Simulation summary

[r2SCAN+rVV10] SnCsS3 (P-1), at 300 K: median velocity of phonons carrying heat along the worst-conducting direction = 0.88 km/s, median relaxation time τ of the heat carriers in the most thermally resistive direction = 12 ps
[HSE] Ru3Ti5 (Im-3m): mean density of states in a window of roughly ±0.2 eV centred on EF = 0.378 states/eV per atom, spin polarisation in the vicinity of the Fermi level = 35.26 %, arithmetic mean of the Voigt and Reuss shear moduli = 102.4 GPa, Young's modulus E in the Hill approximation = 263.1 GPa, C11 = 380.7 GPa, C12 = 114.7 GPa